| formula | space group | case | theory | remark | result |
|---|---|---|---|---|---|
| orthorhombic Cr1 Pd3 | Fmmm | neutral interstitial O, 32-atom cell | r2SCAN | - | electronic density of states near the Fermi level (within about 0.4 eV) 1.063 states/eV per atom; net spin magnetic moment per cell 0.048 μB; highest spin magnetic moment among all atomic sites 3.431 μB |
| orthorhombic La1 O9 Ta3 | Pnma | substitutional F on the O site, site 4c at 0.44 0.25 0.52 | r²SCAN with HSE06 band edges | further charges may be stable | number of unpaired electrons (q = +1) 0.00; number of unpaired electrons (q = 0) 1 |
| CuHg2AlS4 | I-4 | F on S's site | HSE06 | - | (1+/1-) level relative to the valence band maximum 1.20 eV; (1+/1-) level's depth below the conduction band minimum 0.14 eV |
| cubic RbBr(110) on a cubic GaAs(110) substrate | - | - | r²SCAN+rVV10 with HSE06 band edges | - | valence band discontinuity ΔE$_v$ (positive if higher in the film) -3.41 eV; conduction band discontinuity ΔE$_c$ (positive if higher in the film) 0.64 eV |